Calculated properties

Ba2CaPd3O6 (Fmmm, #69)
functional: DFT (r2SCAN)
computed volume deformation potential of the minimum direct band gap: 0.04 eV
hydrostatic bulk modulus: 86.0 GPa

C12H11N3 (P21, #4)
functional: r2SCAN+rVV10
computed volume deformation potential of the minimum direct band gap: 1.72 eV
hydrostatic bulk modulus: 11.9 GPa

MnGa2Se2S2 (P1, #1)
functional: DFT (r2SCAN)
computed volume deformation potential of the minimum direct band gap: -2.18 eV
d ln M/d ln V: 0.05
hydrostatic bulk modulus: 41.2 GPa

Ba2SiSe5 (Cm, #8)
functional: r2SCAN+rVV10
computed volume deformation potential of the minimum direct band gap: 2.67 eV
hydrostatic bulk modulus: 31.5 GPa

double perovskite barium nickel tungstate
functional: r2SCAN+U
computed volume deformation potential of the minimum direct band gap: -2.27 eV
d ln M/d ln V: -0.03
hydrostatic bulk modulus: 145 GPa

Co4SnSe8 (F-43m, #216)
functional: DFT (r2SCAN)
computed volume deformation potential of the minimum direct band gap: -1.55 eV
hydrostatic bulk modulus: 67.6 GPa

ZnFeO3 (P-1)
functional: r2SCAN+U
computed volume deformation potential of the minimum direct band gap: 1.24 eV
d ln M/d ln V: 0.26
hydrostatic bulk modulus: 164 GPa

C5H15NO7P2 (P-1, #2)
functional: r2SCAN+rVV10
computed volume deformation potential of the minimum direct band gap: -3.27 eV
hydrostatic bulk modulus: 20.7 GPa

Ba3CuRu2O9 (P21/m, #11)
functional: DFT (r2SCAN)
computed volume deformation potential of the minimum direct band gap: -0.17 eV
d ln M/d ln V: 0.14
hydrostatic bulk modulus: 108 GPa